Mg4In3 (Immm) | r²SCAN | theoretical density: 4.63 g/cc | energy relative to competing phases: 9 meV atom⁻¹ | cohesion energy: 2.13 eV/atom | density of states at the Fermi energy: 0.37 per eV per atom
CsCr3O8 (Pnma) | r2SCAN+U | theoretical density: 3.73 g/cc | energy relative to competing phases: 6 meV atom⁻¹
GeTeSe (P2_1/m) | rev-vdW-DF2 | theoretical density: 5.71 g/cc | energy relative to competing phases: 70 meV atom⁻¹ | density of states at the Fermi energy: 0.05 per eV per atom [measured: GeTeSe (α): density = 5.6 g/cm³]
PtCu7 (Fm-3m) | r²SCAN | theoretical density: 11.04 g/cc | energy relative to competing phases: -7 meV atom⁻¹ | cohesion energy: 4.21 eV/atom | density of states at the Fermi energy: 0.24 per eV per atom
HfNiGe (Pnma) | r²SCAN | theoretical density: 11.33 g/cc | energy relative to competing phases: 37 meV atom⁻¹ | cohesion energy: 5.73 eV/atom | density of states at the Fermi energy: 0.12 per eV per atom
Mo5Si2 (P2) | r²SCAN | theoretical density: 8.75 g/cc | energy relative to competing phases: 49 meV atom⁻¹ | cohesion energy: 5.66 eV/atom | density of states at the Fermi energy: 0.46 per eV per atom
cubic Fe3B7O13I | r2SCAN+U | theoretical density: 4.21 g/cc
La2OIBr (C2/m) | r2SCAN+D3(BJ) | theoretical density: 5.147 g/cc | mean distance to the closest neighbouring atom: 2.668 Å | length of lattice vector a: 21.25 Å | lattice constant b: 4.227 Å | unit-cell parameter c: 7.219 Å | lattice parameter β (conventional cell): 95.04 deg